First-principles data

PBEsol run on NbTaMo in I4mm, on the lattice of NbWMo finished: average nearest-neighbor distance = 2.724 Å, average Ta-site bond length (8 nearest neighbors) = 2.773 Å
PBEsol run on HfTaC₂ in P4/nmm, on the lattice of HfZrC2 finished: average nearest-neighbor distance = 2.272 Å, average Ta-site bond length (6 nearest neighbors) = 2.300 Å
PBEsol run on GeSi₃ in P-4m2, +4.5% shear strain between [110] and [001] finished: average nearest-neighbor distance = 2.356 Å, d_min(Si–first shell) = 2.347 Å, distance from Si to its farthest first-shell neighbor = 2.415 Å
PBEsol run on zinc-blende CdTe in F-43m, +1.5% biaxial strain in the (001) plane, other dimensions held finished: average nearest-neighbor distance = 2.840 Å, d_min(Te–first shell) = 2.840 Å, distance from Te to its farthest first-shell neighbor = 2.840 Å
PBEsol run on NbCo₂Al in P4/mmm, on the lattice of NbRu2Al finished: average nearest-neighbor distance = 2.649 Å, average Co-site bond length (14 nearest neighbors) = 2.828 Å
PBEsol run on Cu₃TaSe₄ in P-43m, on the lattice of Cu3VSe4 finished: average nearest-neighbor distance = 2.414 Å, average Ta-site bond length (4 nearest neighbors) = 2.448 Å
PBEsol run on PbTe in Fm-3m, on the lattice of BaTe finished: average nearest-neighbor distance = 3.471 Å, average Pb-site bond length (6 nearest neighbors) = 3.471 Å
PBEsol run on rock-salt NaCl, +1.6% uniaxial strain along [110], other dimensions held finished: average nearest-neighbor distance = 2.797 Å, d_min(Cl–first shell) = 2.797 Å, distance from Cl to its farthest first-shell neighbor = 2.820 Å
PBEsol run on CSi₇ in Amm2, +1% uniaxial strain along [010], other dimensions held finished: average nearest-neighbor distance = 2.148 Å, d_min(C–first shell) = 1.998 Å, distance from C to its farthest first-shell neighbor = 2.117 Å
r2SCAN+D3(BJ) run on Bi₂S₃ in R-3m, freestanding sheet, 3 layers finished: average nearest-neighbor distance = 2.773 Å, out-of-plane distance between the outermost atoms = 25.30 Å, mean spacing of neighbouring layers = 9.355 Å
PBEsol run on RbO₂ in I4/mmm, on the lattice of BaO2 finished: average nearest-neighbor distance = 1.795 Å, average Rb-site bond length (10 nearest neighbors) = 2.742 Å
PBEsol run on RuTi in Pm-3m, on the lattice of RuAl finished: average nearest-neighbor distance = 2.577 Å, average Ti-site bond length (8 nearest neighbors) = 2.577 Å
PBEsol run on Ge₃SSeTe(010) surface in Cm, 5.9 Å film finished: average nearest-neighbor distance = 2.480 Å, film thickness t from the outermost nuclear positions = 4.075 Å, separation of the closest pair of atoms = 2.227 Å
PBEsol run on HgGeSe2 in Pmn21, (100) surface, 5.9 Å film finished: average nearest-neighbor distance = 2.419 Å, film thickness t from the outermost nuclear positions = 4.505 Å, separation of the closest pair of atoms = 2.290 Å
PBEsol run on BAs in F-43m, on the lattice of BP finished: average nearest-neighbor distance = 1.958 Å, average As-site bond length (4 nearest neighbors) = 1.958 Å
r²SCAN run on CdZnO2 in I41/amd, on the lattice of MgZnO2 finished: average nearest-neighbor distance = 2.000 Å, average Cd-site bond length (6 nearest neighbors) = 2.180 Å